Calculated properties

1. Ga₈Co₂Mn (space group Cmmm): DFT-r2SCAN bulk modulus K 91 GPa
2. Mn₈Nb₃Ta (space group P1): DFT-r2SCAN electric field gradient V_zz at Ta 4.48 ×10²¹ V/m², η_Q(Ta) 0.72, unsigned quadrupole coupling constant (QCC) of Ta 343 MHz, highest Ta NQR frequency 69.5 MHz
3. BiYbO₄ (space group I4₁/amd), in the unit cell of YbVO₄: HLE17 effective mass of electrons 0.27 m_0
4. Ti₂AlN(0001) [P6₃/mmc]/silicon nitride (10-10) [P31c]: r2SCAN+rVV10 minimum atom–atom distance between film and substrate 2.04 Å, interface dipole potential -0.836 eV